tetragonal calcium cobalt nitride (CaCoN) (P42/mmc); DFT-r2SCAN; elastic constant C11 302 GPa; elastic constant C12 37.0 GPa; elastic constant C13 49.7 GPa; elastic constant C33 150 GPa; elastic constant C44 43.8 GPa; elastic constant C66 37.3 GPa
triclinic lanthanum cobalt rhenium oxide (La5CoRe3O16) (P-1); r2SCAN+U; elastic constant C44 73.6 GPa; elastic constant C55 69.6 GPa; elastic constant C66 64.7 GPa; elastic constant C14 5.8 GPa; elastic constant C15 4.6 GPa; elastic constant C16 -15.2 GPa
orthorhombic indium aluminum antimonide (InAl4Sb5) (Imm2); r2SCAN+rVV10 and r2SCAN; elastic constant C44 38.5 GPa; elastic constant C55 38.4 GPa; elastic constant C66 20.6 GPa
NdCoC2 (Cc); DFT-r2SCAN; elastic constant C46 4.9 GPa
rhombohedral Ti7Co6 intermetallic (R-3m); DFT-r2SCAN; elastic constant C11 289 GPa; elastic constant C12 94.7 GPa; elastic constant C13 111 GPa; elastic constant C33 242 GPa; elastic constant C44 40.7 GPa; elastic constant C14 -0.9 GPa
Zr3Pd5 (P4/mmm); DFT-r2SCAN; elastic constant C11 207 GPa; elastic constant C12 153 GPa; elastic constant C13 113 GPa; elastic constant C33 262 GPa; elastic constant C44 46.5 GPa; elastic constant C66 86.8 GPa
SnO (P212121); DFT-r2SCAN; elastic constant C11 39.2 GPa; elastic constant C12 13.5 GPa; elastic constant C13 18.8 GPa; elastic constant C22 35.0 GPa; elastic constant C23 20.1 GPa; elastic constant C33 50.6 GPa
PdGeS (Pca21); DFT-r2SCAN; elastic constant C44 48.8 GPa; elastic constant C55 52.8 GPa; elastic constant C66 50.5 GPa
Ni3Zn2B (C2/m); DFT-r2SCAN; elastic constant C46 0.0 GPa
orthorhombic Sr3Rh intermetallic (Cmcm); r2SCAN+rVV10; elastic constant C11 50.3 GPa; elastic constant C12 16.3 GPa; elastic constant C13 17.3 GPa; elastic constant C22 29.0 GPa; elastic constant C23 10.2 GPa; elastic constant C33 32.1 GPa
orthorhombic TaV5Mo6 intermetallic (Immm); DFT-r2SCAN; elastic constant C11 314 GPa; elastic constant C12 161 GPa; elastic constant C13 228 GPa; elastic constant C22 391 GPa; elastic constant C23 159 GPa; elastic constant C33 325 GPa
monoclinic La3Mg7Rh4 intermetallic (C2/m); DFT-r2SCAN; elastic constant C46 10.2 GPa
monoclinic PrFeGe2O7 (P21/c); r2SCAN+U; elastic constant C11 186 GPa; elastic constant C12 82.9 GPa; elastic constant C13 104 GPa; elastic constant C22 289 GPa; elastic constant C23 105 GPa; elastic constant C33 226 GPa
orthorhombic LaRhCu intermetallic (Imma); DFT-r2SCAN; elastic constant C11 186 GPa; elastic constant C12 80.6 GPa; elastic constant C13 109 GPa; elastic constant C22 175 GPa; elastic constant C23 63.6 GPa; elastic constant C33 140 GPa
C32H30Ag2N4O8 (P-1); r2SCAN+rVV10; elastic constant C11 30.5 GPa; elastic constant C12 8.7 GPa; elastic constant C13 19.4 GPa; elastic constant C22 28.3 GPa; elastic constant C23 13.3 GPa; elastic constant C33 162 GPa
monoclinic bismuth ruthenium oxide (Bi2RuO5) (P21/c); DFT-r2SCAN; elastic constant C44 36.1 GPa; elastic constant C55 17.8 GPa; elastic constant C66 41.2 GPa; elastic constant C15 1.7 GPa; elastic constant C25 -0.2 GPa; elastic constant C35 -6.1 GPa
tetragonal niobium oxide (NbO2) (I41/a); DFT-r2SCAN; elastic constant C11 307 GPa; elastic constant C12 192 GPa; elastic constant C13 169 GPa; elastic constant C33 399 GPa; elastic constant C44 95.4 GPa; elastic constant C66 105 GPa
orthorhombic sodium cadmium vanadium oxide (NaCdVO4) (Cmcm); DFT-r2SCAN; elastic constant C11 151 GPa; elastic constant C12 47.9 GPa; elastic constant C13 57.1 GPa; elastic constant C22 149 GPa; elastic constant C23 76.7 GPa; elastic constant C33 159 GPa
monoclinic Ag8ZnAl2 intermetallic (C2/m); DFT-r2SCAN; elastic constant C11 163 GPa; elastic constant C12 95.8 GPa; elastic constant C13 63.4 GPa; elastic constant C22 131 GPa; elastic constant C23 92.7 GPa; elastic constant C33 168 GPa
tetragonal hafnium telluride (HfTe) (P4/nmm); r2SCAN+rVV10; elastic constant C11 158 GPa; elastic constant C12 87.0 GPa; elastic constant C13 24.3 GPa; elastic constant C33 40.5 GPa; elastic constant C44 29.6 GPa; elastic constant C66 79.9 GPa
α-MnMoO4-type CrVO4; r2SCAN+U; elastic constant C11 239 GPa; elastic constant C12 130 GPa; elastic constant C13 114 GPa; elastic constant C22 237 GPa; elastic constant C23 106 GPa; elastic constant C33 299 GPa
tetragonal MgRh4Al3 intermetallic (P4/mmm); DFT-r2SCAN; elastic constant C11 346 GPa; elastic constant C12 119 GPa; elastic constant C13 115 GPa; elastic constant C33 338 GPa; elastic constant C44 114 GPa; elastic constant C66 116 GPa
hexagonal LaAuZn intermetallic (P-6m2); DFT-r2SCAN; elastic constant C11 122 GPa; elastic constant C12 87.4 GPa; elastic constant C13 54.9 GPa; elastic constant C33 65.3 GPa; elastic constant C44 15.0 GPa
hexagonal yttrium copper gold oxide (Y2CuAuO4) (P-6m2); DFT-r2SCAN; elastic constant C11 185 GPa; elastic constant C12 68.1 GPa; elastic constant C13 95.3 GPa; elastic constant C33 288 GPa; elastic constant C44 9.9 GPa